Simulation summary

r²SCAN+rVV10 gives the monoclinic In<sub>3</sub>BiTe(100) surface (space group P2<sub>1</sub>/m) (outermost layer a half layer of In, subsurface In and Bi) a work function of 4.11 eV.
DFT (r2SCAN) predicts that trigonal MgLaAg<sub>2</sub>Hg<sub>2</sub> (space group P-3m1) has a volume of 23.2 Å³ per atom.
DFT (r2SCAN) gives orthorhombic RuPt<sub>2</sub>NiAl<sub>4</sub> (space group Cmmm) (+2% equibiaxial strain in (010)) a density of states within about 0.2 eV of the Fermi level of 0.439 states/eV per atom, an energy relative to the unstrained cell of 4.444 meV/atom and a mean in-plane stress, positive in tension of 1.731 GPa.
vdW-DF3-opt2 gives trirutile NiTa<sub>2</sub>O<sub>6</sub> a longitudinal speed of sound of 6.09 km/s, a transverse speed of sound of 3.19 km/s and a Debye temperature of 462 K.
DFT (r2SCAN) predicts that a neutral C vacancy in Sc2C (space group P-3m1) (C-rich) has a defect formation energy of 1.71 eV.
DFT (PBEsol) predicts that cubic Fr<sub>2</sub>AgAsCl<sub>6</sub> (space group Fm-3m) has a hole mass (harmonic mean over directions) of 0.381 m_e, a shear modulus (Hill average) of 12.85 GPa, a Young's modulus (Hill average) of 34.10 GPa, an elastic constant C11 of 49.84 GPa and an elastic constant C12 of 24.39 GPa.
r²SCAN+rVV10 with HSE06 band edges predicts that a sulfur self-interstitial in orthorhombic ordered Hg<sub>0.5</sub>Cd<sub>0.5</sub>S (space group Pmn2<sub>1</sub>) (remark: further charges may be stable) has a transition level above valence band (+3/+1) of 0.22 eV, a transition level below conduction band (+3/+1) of 1.02 eV, a transition level above valence band (+1/0) of 0.55 eV and a transition level below conduction band (+1/0) of 0.69 eV.
DFT (r2SCAN) predicts that the orthorhombic Hf<sub>3</sub>Sn<sub>7</sub>O<sub>20</sub>(110) surface (space group Cmmm) has a surface energy of 1.47 J/m².
HSE06+D3(BJ) gives trigonal ordered Hf<sub>0.5</sub>Zr<sub>0.5</sub>MoN<sub>2</sub> (space group P3m1) a calculated band gap of 0.00 eV.
HSEsol predicts that rhombohedral ordered Mg<sub>0.2</sub>Hg<sub>0.2</sub>Zn<sub>0.6</sub>S (space group R3m) has a calculated smallest direct gap of 1.877 eV.
r²SCAN+rVV10 gives cubic Ga<sub>3</sub>Se<sub>4</sub> (space group P-43m) an interband ε2 (3 eV) of 2.7 and an interband ε2 (5 eV) of 8.5.
DFT (r2SCAN) gives ruthenium-99 Mössbauer spectra of orthorhombic RuGe (space group Pnma) an isomer shift against Ru metal (Ru) of -0.52 mm/s, a quadrupole coupling (Ru) of 0.45 mm/s, a field gradient Vzz (Ru) of 5.78 ×10²¹ V/m² and a field gradient's asymmetry (Ru) of 0.49.
r²SCAN+rVV10 predicts that SiO<sub>2</sub>–ZnO glass (70 mol% SiO<sub>2</sub>, 30 mol% ZnO) (remark: a learned potential made the glass; this method failed its lab check; its conductivities tend to be low) has a Allen-Feldman thermal conductivity (100 K) of 0.389 W/(m K), a Allen-Feldman thermal conductivity (150 K) of 0.515 W/(m K), a Allen-Feldman thermal conductivity (200 K) of 0.602 W/(m K), a Allen-Feldman thermal conductivity (250 K) of 0.665 W/(m K), a Allen-Feldman thermal conductivity (400 K) of 0.779 W/(m K) and a Allen-Feldman thermal conductivity (500 K) of 0.822 W/(m K).
DFT (r2SCAN) gives orthorhombic Ca<sub>2</sub>GeO<sub>4</sub> (space group Fddd) (at a temperature of 600 K) a cubic forces at classical thermal displacements percent of harmonic of 23, a four phonon percent of heat carrying phonons scattering of 9 and a tunnelling percent of conductivity of 18.
r²SCAN+rVV10 gives Ge<sub>20</sub>As<sub>19</sub>Te<sub>61</sub> glass (at.%) (remark: a learned potential made the glass; this method failed its lab check; its conductivities tend to be low) a Allen-Feldman thermal conductivity (600 K) of 0.140 W/(m K).
DFT (r2SCAN) predicts that cubic ordered V<sub>3</sub>In<sub>0.5</sub>Al<sub>0.5</sub> (space group Pm-3) (remark: metallic, and in good metals electrons carry most of the heat) has a bulk over shear modulus of 2.26, a longitudinal sound speed of 5.50 km/s, a transverse sound speed of 2.90 km/s, a mean sound speed of 3.25 km/s, a Debye temperature of 391 K and a minimum lattice thermal conductivity of 1.0 W/(m K).